{"formula": "Hf3MnFe8", "sg": "R3m, No. 160", "xc": "r2SCAN", "principal component of the electric field gradient at the manganese site [×10²¹ V/m²]": 0.00}